Calculated properties

Task: estimate the r²SCAN result for SrGeCl6 in Fm-3m, No. 225.
Answer: ν_H 0.343